- LaMnHfTiO$_{6}$ (space group P2/c): r2SCAN meta-GGA (remark: the magnetic order is undecided) net magnetic moment 0.00 μB/formula unit
- LiMg$_{2}$Hf$_{2}$TaN$_{6}$ (space group Fddd): DFT (PBEsol) total magnetic moment 0.00 μB/formula unit
- Sn(TeO$_{3}$)$_{2}$ (space group P2$_{1}$/c): r²SCAN+rVV10 magnetic moment 0.00 μB/formula unit
- CaNb2O6 (space group Pbcn): r2SCAN meta-GGA net magnetic moment 0.00 μB/formula unit
- Zn$_{4}$B$_{6}$O$_{12}$Se (space group I-43m): r2SCAN meta-GGA net magnetic moment per formula unit 0.00 μB
- ZrPtGa (space group Pnma): r2SCAN meta-GGA total magnetic moment per formula unit 0.00 μB
- NaBa$_{4}$Sb$_{3}$ (space group Pnma): r²SCAN+rVV10 total spin moment per formula unit 0.00 μB
- B3S4Cl (space group Cmc21): r2SCAN meta-GGA total magnetic moment 0.00 μB per formula unit
- V$_{4}$SeS$_{7}$ (space group P3m1): r²SCAN+D3(BJ) (remark: another spin order may be lower) net moment per formula unit 3.98 μB
- NaMg$_{2}$OsH$_{5}$ (space group Cmc2$_{1}$): r2SCAN meta-GGA net magnetic moment per formula unit 0.00 μB
- FeCo2NiPd4 (space group Pm): DFT (PBEsol) (remark: another spin order may be lower) magnetic moment per formula unit 8.48 μB
- Cu$_{2}$Ga$_{2}$Se$_{3}$S (space group C2): r²SCAN+rVV10 magnetic moment per formula unit 0.00 μB
- beta-MoGe$_{2}$ (space group I4/mmm): r2SCAN meta-GGA total spin moment 0.00 μB/formula unit
- Tb$_{16}$WP$_{15}$ (space group Im-3m): DFT (PBEsol) (remark: 4f moments left out) magnetic moment per formula unit 0.00 μB
- NaSiBO$_{4}$ (space group I-4): DFT (PBEsol) total magnetic moment per formula unit 0.00 μB
- κ-Fe3AlC (space group Pm-3m): DFT (PBEsol) magnetic moment per formula unit 2.99 μB
- K$_{2}$PtSb$_{2}$ (space group Cmcm): r²SCAN+rVV10 magnetic moment per formula unit 0.00 μB
- Na4Cu3FeO8 (space group R-3m): r²SCAN+U total magnetic moment per formula unit 0.00 μB
- AgCr$_{4}$NiTe$_{8}$ (space group F-43m): OFR2 (remark: another spin order may be lower) net magnetic moment per formula unit 10.58 μB
- LiMg$_{4}$AlV$_{4}$O$_{10}$ (space group P-1): r²SCAN+U net magnetic moment 0.00 μB per formula unit
- CrPd$_{12}$Pt$_{3}$ (space group P4/mmm): r2SCAN meta-GGA net moment 0.76 μB per formula unit
- BaLuInO4 (space group Pnma): r2SCAN meta-GGA total spin moment 0.00 μB per formula unit
- CaFe$_{2}$F$_{6}$ (space group C2/m): r²SCAN+U (remark: the magnetic order is undecided) total spin moment per formula unit 8.00 μB
- Fe$_{2}$PtNi$_{5}$ (space group Cmmm): DFT (PBE) (remark: another spin order may be lower) magnetic moment 9.45 μB/formula unit
- ZrNb$_{3}$Mn$_{4}$Si$_{4}$ (space group Pm): r2SCAN meta-GGA (remark: the magnetic order is undecided) magnetic moment per formula unit 0.00 μB
- Co9O10 (space group C2): r²SCAN+U magnetic moment 1.00 μB/formula unit
- Na$_{4}$B$_{2}$O$_{5}$ (space group C2/c): r2SCAN meta-GGA magnetic moment 0.00 μB per formula unit
- K$_{3}$Mo$_{6}$O$_{16}$ (space group Pmma): r2SCAN meta-GGA (remark: the magnetic order is undecided) net magnetic moment 0.00 μB per formula unit
- Fe$_{5}$Ni$_{7}$ (space group P4/mmm): r²SCAN+rVV10 net moment per formula unit 19.33 μB
- Li3Ga (space group Fm-3m): r2SCAN meta-GGA magnetic moment 0.00 μB/formula unit
- CaAg$_{4}$Al$_{2}$ (space group I4/mmm): r2SCAN meta-GGA net moment 0.00 μB/formula unit
- CdMnSeTe (space group P3m1): r2SCAN meta-GGA (remark: another spin order may be lower) net moment 5.0 μB per formula unit